Computed values

crystal; space group; functional; remark; result
CsAg3Se2; C2/m; r2SCAN+rVV10; -; unit cell volume (Z = 4) 613.9 Å³
Cu2ZnGeS4; Ama2; DFT-r2SCAN; -; "unit-cell volume 593.1 Å³; number of atoms in the cell 32"
strontium nickelate (SrNiO3); C2/m, monoclinic; r2SCAN+U; -; unit-cell volume (Z = 16) 932.8 Å³
Ga2Al2PSbAs2; Pm; HSEsol; -; "unit cell volume 185.1 Å³; number of formula units Z 1"
Sc4AlN5; C2/m; DFT-PBEsol; -; "volume of the unit cell 212.4 Å³; number of formula units Z 2"
A-type praseodymium sesquioxide; P-3m1, trigonal; DFT-r2SCAN; -; "cell volume 79.60 Å³; number of formula units Z 1; volume per atom 15.92 Å³"
MgRh2In; Cmcm; AM05; -; conventional cell volume (16 atoms) 246.4 Å³
Fe2Co; C2/m; DFT-HSE06; -; unit-cell volume (6 atoms) 71.76 Å³
Th2O2S; I4/mmm, tetragonal; DFT-r2SCAN; -; "conventional cell volume (Z = 2) 185.2 Å³; volume per atom 18.52 Å³"
MoRu3; Pmm2; DFT-PBEsol; -; "unit cell volume 55.21 Å³; number of formula units Z 1; volume per atom 13.80 Å³"
Hf2ZrCN2; P3m1, trigonal; DFT-r2SCAN; -; unit cell volume (Z = 1) 72.60 Å³
Sr2TiSnO6; I4/m, tetragonal; MACE-MPA-0 (machine-learned potential); -; "volume of the conventional unit cell 258.4 Å³; number of atoms in the cell 20; volume per atom 12.92 Å³"
CaC2As2; P-1, triclinic; DFT-r2SCAN; -; "volume of the unit cell 1141 Å³; number of formula units Z 12"
Na3Bi2NpS6; C2/m, monoclinic; DFT-r2SCAN; -; "conventional cell volume (Z = 2) 575.8 Å³; volume per atom 23.99 Å³"
magnesium telluride (MgTe); F-43m, cubic; AM05; -; "cell volume V 275.8 Å³; number of atoms in the cell 8"
magnesium scandium selenide (MgSc2Se4); I-42m, tetragonal; DFT (LDA); -; unit cell volume (Z = 2) 379.3 Å³
RbZn4Sb3; P4/mmm; r2SCAN+rVV10; -; cell volume (8 atoms) 210.9 Å³
LaRu2Si2; I4/mmm, tetragonal; DFT-r2SCAN; -; "unit-cell volume 178.8 Å³; number of atoms in the cell 10; volume per atom 17.88 Å³"
UHf2C3; P-3m1, trigonal; DFT-r2SCAN; -; volume of the conventional unit cell (Z = 1) 80.88 Å³
Hf2Ti3CN4; I4mm, tetragonal; CHGNet 0.3.0 (machine-learned potential); -; unit cell volume (20 atoms) 213.2 Å³
HfZr2Rh2NiAl3; Amm2, orthorhombic; DFT-PBEsol; -; volume of the unit cell (18 atoms) 293.9 Å³
CoPtNi2Si4; Pm, monoclinic; DFT-PBE; -; conventional cell volume (8 atoms) 103.1 Å³
Mn2(CO3)(SO3); Pmc2_1, orthorhombic; r2SCAN+U; -; "unit cell volume 225.2 Å³; number of atoms in the cell 20"
Co4GeSi3; R3; DFT-PBEsol; -; "unit cell volume (hexagonal axes) 261.4 Å³; number of formula units Z 3"
MgPb2I6; C2/m; DFT (LDA); -; "unit-cell volume (18 atoms) 676.5 Å³; volume per atom 37.58 Å³"
Y3Ni2Cu3; P-62m, hexagonal; MACE-MPA-0 (machine-learned potential); -; "volume of the unit cell 149.6 Å³; number of formula units Z 1"
YP; Cmcm; DFT (LDA); -; "unit-cell volume 165.1 Å³; number of formula units Z 4; volume per atom 20.64 Å³"
Cr2WRh9; P-3m1, trigonal; DFT-HSE06; doubtful; conventional cell volume (12 atoms) 164.3 Å³
magnesium indium sulfide (MgIn2S4); P4_122, tetragonal; DFT-r2SCAN; -; "cell volume V 623.3 Å³; number of atoms in the cell 28"
W3ZrS6Te2; Imm2; r2SCAN+D3(BJ); -; "cell volume V 502.3 Å³; number of formula units Z 2; volume per atom 20.93 Å³"
iron trifluoride (FeF3); Pmmm, orthorhombic; r2SCAN+U; -; volume of the unit cell (20 atoms) 296.0 Å³
GeTiO4; Cmmm, orthorhombic; SevenNet-l3i5+D3(BJ) (machine-learned potential); -; "conventional cell volume (Z = 2) 120.6 Å³; volume per atom 10.05 Å³"